Computed values

NdPd2Si2 [I4/mmm], under +1.6% of biaxial strain in the (001) plane
functional: DFT (LDA)
density of states within about 0.4 eV of the Fermi energy: 2.240 states/eV per atom
spin polarization ratio near the Fermi energy: 72.62 %
maximum site-projected spin moment: 3.187 Bohr magnetons

SbAl3As4 [P-43m]
functional: GFN1-xTB (tight binding)
mean atomic volume: 23.7 A^3/atom

Y2ScAlO6 [R-3]
functional: DFT-PBE
theoretical band gap: 4.37 eV

tetragonal calcium lead sulfide CaPbS2 [P4/mmm]
functional: vdW-DF-cx
mean atomic volume: 24.4 A^3/atom